Calculated properties

We ran r2SCAN meta-GGA on BaPd<sub>2</sub>In intermetallic [P6<sub>3</sub>/mmc] and found that its optical absorption per unit volume of a small spherical particle in water between 400 and 700 nm is 29 μm²/μm³ and its optical absorption per unit volume of a small spherical particle in water between 700 and 1350 nm is 7.2 μm²/μm³.
We ran r2SCAN meta-GGA on TbCo2B2 [I4/mmm] and found that its optical absorption per unit volume of a small spherical particle in water between 400 and 700 nm is 20 μm²/μm³ and its optical absorption per unit volume of a small spherical particle in water between 700 and 1350 nm is 5.9 μm²/μm³.
When CaAu2Sb2 [P21/m] is calculated with r2SCAN+rVV10, the optical absorption per unit volume of a small spherical particle in water between 400 and 700 nm is 13 μm²/μm³ and the optical absorption per unit volume of a small spherical particle in water between 700 and 1350 nm is 4.3 μm²/μm³.
When Hf<sub>2</sub>ZrRh<sub>3</sub> intermetallic [P-3m1] is calculated with r2SCAN meta-GGA, the optical absorption per unit volume of a small spherical particle in water between 400 and 700 nm is 20 μm²/μm³ and the optical absorption per unit volume of a small spherical particle in water between 700 and 1350 nm is 5.5 μm²/μm³.
We ran r2SCAN meta-GGA on ErCuSn intermetallic [P6<sub>3</sub>/mmc] and found that its optical absorption per unit volume of a small spherical particle in water between 400 and 700 nm is 20 μm²/μm³ and its optical absorption per unit volume of a small spherical particle in water between 700 and 1350 nm is 4.7 μm²/μm³.
When Re3Tc [P63/mmc] is calculated with r2SCAN meta-GGA, the optical absorption per unit volume of a small spherical particle in water between 400 and 700 nm is 8.9 μm²/μm³ and the optical absorption per unit volume of a small spherical particle in water between 700 and 1350 nm is 4.1 μm²/μm³.
We ran r2SCAN+rVV10 on Hg<sub>4</sub>TeSe<sub>2</sub>S [I-42m] and found that its optical absorption per unit volume of a small spherical particle in water between 400 and 700 nm is 12 μm²/μm³ and its optical absorption per unit volume of a small spherical particle in water between 700 and 1350 nm is 3.0 μm²/μm³.
When Sc4Ir3Pt [P4/mmm] is calculated with r2SCAN meta-GGA, the optical absorption per unit volume of a small spherical particle in water between 400 and 700 nm is 24 μm²/μm³ and the optical absorption per unit volume of a small spherical particle in water between 700 and 1350 nm is 3.7 μm²/μm³.
We ran r2SCAN meta-GGA on Ca2AgGe [P4/mmm] and found that its optical absorption per unit volume of a small spherical particle in water between 400 and 700 nm is 28 μm²/μm³ and its optical absorption per unit volume of a small spherical particle in water between 700 and 1350 nm is 4.9 μm²/μm³.
We ran r2SCAN meta-GGA on Pd<sub>6</sub>GaSb (palladium gallium antimonide) [P4/mmm] and found that its optical absorption per unit volume of a small spherical particle in water between 400 and 700 nm is 12 μm²/μm³ and its optical absorption per unit volume of a small spherical particle in water between 700 and 1350 nm is 2.7 μm²/μm³.
We ran r2SCAN meta-GGA on Sc<sub>3</sub>AgC (scandium silver carbide) [I4/mcm] and found that its optical absorption per unit volume of a small spherical particle in water between 400 and 700 nm is 15 μm²/μm³ and its optical absorption per unit volume of a small spherical particle in water between 700 and 1350 nm is 7.4 μm²/μm³.
When BaMgAg<sub>2</sub>Zn<sub>2</sub> intermetallic [P-3m1] is calculated with r2SCAN meta-GGA, the optical absorption per unit volume of a small spherical particle in water between 400 and 700 nm is 21 μm²/μm³ and the optical absorption per unit volume of a small spherical particle in water between 700 and 1350 nm is 3.5 μm²/μm³.
We ran r2SCAN+rVV10 on BaSb<sub>2</sub>As [C2/m] and found that its optical absorption per unit volume of a small spherical particle in water between 400 and 700 nm is 10 μm²/μm³ and its optical absorption per unit volume of a small spherical particle in water between 700 and 1350 nm is 2.8 μm²/μm³.
When Y<sub>2</sub>ScGaO (yttrium scandium gallium oxide) [P4/mmm] is calculated with r2SCAN meta-GGA, the optical absorption per unit volume of a small spherical particle in water between 400 and 700 nm is 19 μm²/μm³ and the optical absorption per unit volume of a small spherical particle in water between 700 and 1350 nm is 4.2 μm²/μm³.
When Pt2HfGa [P63/mmc] is calculated with r2SCAN meta-GGA, the optical absorption per unit volume of a small spherical particle in water between 400 and 700 nm is 11 μm²/μm³ and the optical absorption per unit volume of a small spherical particle in water between 700 and 1350 nm is 6.4 μm²/μm³.
We ran r2SCAN meta-GGA on Pd<sub>2</sub>CuGa intermetallic [I4/mmm] and found that its optical absorption per unit volume of a small spherical particle in water between 400 and 700 nm is 23 μm²/μm³ and its optical absorption per unit volume of a small spherical particle in water between 700 and 1350 nm is 5.7 μm²/μm³.